Computed values

At the r²SCAN level, orthorhombic Nb2Ta2CN2 (#44) shows a volume of the unit cell (14 atoms) of 168.8 Å³.

At the r²SCAN level, rhombohedral CdHgSSe (#160) shows a volume of the unit cell (hexagonal axes) of 330.2 Å³, a number of formula units Z of 3 and a volume per atom of 27.51 Å³.

At the r²SCAN level, ilmenite-type MgSnO3 (R-3) shows a volume of the unit cell (hexagonal axes) of 338.4 Å³, a number of atoms in the cell of 30 and a volume per atom of 11.28 Å³.

According to r²SCAN, LaGa2Ge2 (P-3m1) has a volume of the unit cell of 114.0 Å³ and a number of atoms in the cell of 5.

At the r²SCAN+rVV10 level, tetragonal Na2LiPSe4 (#82) shows a volume of the unit cell of 388.0 Å³, a number of formula units Z of 2 and a volume per atom of 24.25 Å³.

At the PET-OMat-S (machine-learned potential) level, orthorhombic intermetallic Nb11Mo (#65) shows a volume of the unit cell of 433.3 Å³ and a number of atoms in the cell of 24.

According to PBE, orthorhombic intermetallic NbMoAl4 (#22) has a volume of the unit cell (Z = 4) of 387.3 Å³.

At the PBEsol level, Au2ZnGeS4 (I-42m) shows a volume of the unit cell of 331.7 Å³, a number of atoms in the cell of 16 and a volume per atom of 20.73 Å³.

At the LDA level, rhombohedral CsICl6 (#166) shows a volume of the unit cell (hexagonal axes) of 688.8 Å³ and a number of formula units Z of 3.

At the MACE-MPA-0 (machine-learned potential) level, orthorhombic holmium copper sulfide (HoCuS2) (#62) (remark: not the ground state) shows a volume of the unit cell (Z = 4) of 331.4 Å³.

At the r²SCAN level, triclinic La5S8I15 (#1) shows a volume of the unit cell (Z = 1) of 1245 Å³.

According to MEAM (force field), Pt3Ni5 (P4/mmm) has a volume of the unit cell (8 atoms) of 101.1 Å³.